{"compound": "Sr₂NiHfO₆", "space_group": "Fm-3m", "method": "r2SCAN+U shifted to the HSE06 gap", "n_∞": 2.43, "electronic dielectric constant": 5.92, "real part of the complex refractive index at 589 nm": 2.71, "direct-transition absorption onset at α = 1 × 10⁴ cm⁻¹ [eV]": 2.74, "calculated onset energy in excess of the band gap E_g [eV]": 0.44, "direct-transition absorption onset at α = 10 × 10⁴ cm⁻¹ [eV]": 2.80}
{"compound": "K₂CdPt₂O₆", "space_group": "C2/m", "method": "r2SCAN shifted to the HSE06 gap", "n_∞": 2.16, "electronic dielectric constant": 4.65, "real part of the complex refractive index at 589 nm": 2.25, "optical birefringence (λ → ∞)": 0.290, "birefringence Δn at 589 nm": 0.345, "Abbe no.": 16}
{"compound": "Rb₄AtBr₃", "space_group": "Cmmm", "method": "r2SCAN+rVV10 shifted to the HSE06 gap", "n_∞": 1.66, "electronic dielectric constant": 2.75, "real part of the complex refractive index at 589 nm": 1.69, "optical birefringence (λ → ∞)": 0.002, "birefringence Δn at 589 nm": 0.002, "Abbe no.": 30}
{"compound": "C₆H₁₄N₂O₉", "space_group": "C2/c", "method": "r2SCAN+rVV10 shifted to the HSE06 gap", "n_∞": 1.54, "electronic dielectric constant": 2.38, "real part of the complex refractive index at 589 nm": 1.56, "optical birefringence (λ → ∞)": 0.224, "birefringence Δn at 589 nm": 0.237, "Abbe no.": 59}
{"compound": "C16H8Cl2N6NiO4", "space_group": "P-1", "method": "r2SCAN+rVV10 shifted to the HSE06 gap", "n_∞": 1.98, "electronic dielectric constant": 3.91, "real part of the complex refractive index at 589 nm": 2.10, "optical birefringence (λ → ∞)": 0.545, "birefringence Δn at 589 nm": 0.695, "direct-transition absorption onset at α = 1 × 10⁴ cm⁻¹ [eV]": 2.15}
{"compound": "CaCuW₂O₈", "space_group": "P-1", "method": "r2SCAN shifted to the HSE06 gap", "n_∞": 2.05, "electronic dielectric constant": 4.20, "real part of the complex refractive index at 589 nm": 2.10, "optical birefringence (λ → ∞)": 0.222, "birefringence Δn at 589 nm": 0.254, "Abbe no.": 25}
{"compound": "ordered Sn₀.₅Ge₀.₅F₃", "space_group": "C2/m", "method": "r2SCAN shifted to the HSE06 gap", "n_∞": 1.66, "electronic dielectric constant": 2.76, "real part of the complex refractive index at 589 nm": 1.69, "optical birefringence (λ → ∞)": 0.035, "birefringence Δn at 589 nm": 0.036, "Abbe no.": 36}
{"compound": "Ba2CaCrN4", "space_group": "Pmmn", "method": "r2SCAN shifted to the HSE06 gap", "n_∞": 2.48, "electronic dielectric constant": 6.17, "real part of the complex refractive index at 589 nm": 2.71, "optical birefringence (λ → ∞)": 0.070, "birefringence Δn at 589 nm": 0.105, "direct-transition absorption onset at α = 1 × 10⁴ cm⁻¹ [eV]": 2.43}
{"compound": "natrochalcite NaCu₂H₃S₂O₁₀", "method": "r2SCAN shifted to the HSE06 gap", "n_∞": 1.67, "electronic dielectric constant": 2.79, "real part of the complex refractive index at 589 nm": 1.69, "optical birefringence (λ → ∞)": 0.114, "birefringence Δn at 589 nm": 0.129, "Abbe no.": 43, "experiment": "refractive index = 1.655 (natrochalcite, at 589 nm)"}
{"compound": "AmI₃O₉", "space_group": "P2₁/c", "method": "r2SCAN shifted to the HSE06 gap", "n_∞": 1.94, "electronic dielectric constant": 3.78, "real part of the complex refractive index at 589 nm": 1.98, "optical birefringence (λ → ∞)": 0.087, "birefringence Δn at 589 nm": 0.094, "Abbe no.": 37}
{"compound": "AgBO2", "space_group": "Cc", "method": "r2SCAN shifted to the HSE06 gap", "n_∞": 1.79, "electronic dielectric constant": 3.20, "real part of the complex refractive index at 589 nm": 1.83, "optical birefringence (λ → ∞)": 0.096, "birefringence Δn at 589 nm": 0.106, "Abbe no.": 28}
{"compound": "Rb₂CdBr₃Cl", "space_group": "Immm", "method": "r2SCAN+rVV10 shifted to the HSE06 gap", "n_∞": 1.74, "electronic dielectric constant": 3.03, "real part of the complex refractive index at 589 nm": 1.78, "optical birefringence (λ → ∞)": 0.031, "birefringence Δn at 589 nm": 0.037, "Abbe no.": 28}
{"compound": "CsTl(SeH)₂", "space_group": "I4/m", "method": "r2SCAN+rVV10 shifted to the HSE06 gap", "n_∞": 2.29, "electronic dielectric constant": 5.24, "real part of the complex refractive index at 589 nm": 2.47, "optical birefringence (λ → ∞)": 0.088, "birefringence Δn at 589 nm": 0.097, "direct-transition absorption onset at α = 1 × 10⁴ cm⁻¹ [eV]": 2.84}
{"compound": "Li₄Y₃AsS₈", "space_group": "R-3m", "method": "r2SCAN shifted to the HSE06 gap", "n_∞": 2.60, "electronic dielectric constant": 6.74, "real part of the complex refractive index at 589 nm": 2.83, "optical birefringence (λ → ∞)": 0.152, "birefringence Δn at 589 nm": 0.221, "Abbe no.": 8.2}
{"compound": "Ba8As5I", "space_group": "I-4", "method": "r2SCAN+rVV10 shifted to the HSE06 gap", "n_∞": 2.86, "electronic dielectric constant": 8.15, "real part of the complex refractive index at 589 nm": 3.80, "optical birefringence (λ → ∞)": 0.058, "birefringence Δn at 589 nm": 0.022, "direct-transition absorption onset at α = 1 × 10⁴ cm⁻¹ [eV]": 1.74}
{"compound": "ordered CsSb₀.₅As₀.₅", "space_group": "Imm2", "method": "r2SCAN+rVV10 shifted to the HSE06 gap", "n_∞": 2.74, "electronic dielectric constant": 7.48, "real part of the complex refractive index at 589 nm": 2.81, "optical birefringence (λ → ∞)": 0.316, "birefringence Δn at 589 nm": 0.455, "direct-transition absorption onset at α = 1 × 10⁴ cm⁻¹ [eV]": 0.74}